Within r2SCAN+rVV10, F-43m InP(110) on Aea2 Si2CN4(100) is found to have a W_sep of 0.99 J/m^2, a shortest interfacial contact distance of 1.71 Å and an interface dipole of -0.92 eV.
the ZnGa2O4(111)/BaZnO2(0001) interface was studied in r2SCAN+rVV10, where its W_sep equals 2.65 J/m^2, its shortest interfacial contact distance equals 1.78 Å and its interface dipole equals -0.12 eV.
the FeSn(10-10)/LaMg(100) interface was studied in r2SCAN+rVV10, where its W_sep equals 2.19 J/m^2, its shortest interfacial contact distance equals 2.85 Å and its Φ(FeSn) − Φ(LaMg) equals 1.79 eV.
P63/mmc Nb4AlC3(0001) on Fm-3m GeTe(111) was studied in r2SCAN+rVV10 (remark: this method failed a lab check: work of separation), where its W_sep equals 2.53 J/m^2.
the interface between RuAl(110) and fluorite-type ThO2(111) was studied in r2SCAN+rVV10 (remark: this method failed a lab check: a work of adhesion's change between two substrates), where its W_sep equals 1.38 J/m^2, its work of adhesion Wad (at most 2γ_metal) equals 1.38 J/m^2 and its wetting angle equals 119 degrees.
F-43m CdS(110) on C2/m SrBi2O4(100) was studied in r2SCAN+rVV10, where its W_sep equals 0.477 J/m^2, its shortest interfacial contact distance equals 2.38 Å and its interface dipole equals 1.78 eV.
Within r2SCAN+rVV10, the Cs2PtC2(10-10)/La2Zr2O7(110) interface is found to have a W_sep of 0.605 J/m^2, a shortest interfacial contact distance of 2.70 Å and an interface dipole of -1.69 eV.
Pmn21 AgCd2GaS4(010) on P63mc CdS(10-10) was studied in r2SCAN+rVV10, where its W_sep equals 1.03 J/m^2, its shortest interfacial contact distance equals 2.53 Å and its interface dipole equals 0.12 eV.
Within r2SCAN+rVV10, the SrBi2O4(100)/cubic GeTe(110) interface is found to have a W_sep of 0.367 J/m^2, a shortest interfacial contact distance of 3.67 Å and an interface dipole of -0.321 eV.
the ScSb(100)/MnS(100) interface was studied in r2SCAN+rVV10 (remark: this method failed a lab check: work of separation), where its W_sep equals 0.48 J/m^2.
Within r2SCAN+rVV10, P-3m1 BaMg2Sb2(10-11) on R-3m Ba3V2O8(01-12) is found to have a W_sep of 0.695 J/m^2, a shortest interfacial contact distance of 2.00 Å and an interface dipole of 0.942 eV.
Within r2SCAN+rVV10, Pm-3m CoAl(111) on Immm CsO(011) (remark: this method failed a lab check: work of separation) is found to have a W_sep of 0.45 J/m^2.